First-principles data

| Crystal | Space group | Method | Remark | Result |
|---|---|---|---|---|
| BaRh2In | R-3m | PBEsol | - | volume of the unit cell (hexagonal axes, 12 atoms) 301.1 Å³; volume per atom 25.10 Å³ |
| Sc2B2O5F2 | Cmmm, No. 65 | r2SCAN | - | cell volume 277.4 Å³; number of formula units Z 2 |
| Rh | Fm-3m | LAK | - | conventional cell volume (4 atoms) 57.96 Å³; volume per atom 14.49 Å³ |
| CoRu | P-3m1, No. 164 | HSE06 | doubtful | volume of the unit cell (Z = 6) 160.0 Å³ |
| Ge5Te4Se | R3m, No. 160 | r²SCAN+D4 | - | conventional cell volume (hexagonal axes) 810.3 Å³; number of formula units Z 3 |
| K2TlI3 | Immm, No. 71 | r2SCAN | - | volume of the unit cell 532.7 Å³; number of formula units Z 2 |
| CaRuIrSi2 | I-4m2, No. 119 | LDA | - | cell volume (10 atoms) 162.7 Å³ |
| PZT 50/50 | P4mm, No. 99 | MACE-MPA-0+D3(BJ) (machine-learned potential) | - | unit cell volume 138.2 Å³; number of atoms in the cell 10 |
| Cu3SbSe3 | P212121, No. 19 | r²SCAN+rVV10 | - | volume of the conventional unit cell (Z = 4) 586.3 Å³ |
| In3AsSb2 | I-4m2, No. 119 | r2SCAN | - | volume of the conventional unit cell 395.2 Å³; number of atoms in the cell 12 |
| Rb4VS4 | P-43m, No. 215 | MACE-MPA-0 (machine-learned potential) | - | conventional cell volume 292.7 Å³; number of atoms in the cell 9; volume per atom 32.52 Å³ |
| Mg3ZnO3F2 | P3m1, No. 156 | r²SCAN+rVV10 | - | cell volume V (Z = 1) 90.54 Å³ |
| Sb2O3 | Fd-3m | LDA | - | cell volume V 1291 Å³; number of formula units Z 16; volume per atom 16.14 Å³ |
| NpRh2Si2 | I4/mmm, No. 139 | r2SCAN | - | unit cell volume (Z = 2) 166.2 Å³ |
| rock-salt CaS | Fm-3m | LDA | - | cell volume 175.1 Å³; number of formula units Z 4 |
| CsCl-type GdCd | Pm-3m | r2SCAN | - | cell volume (2 atoms) 53.06 Å³ |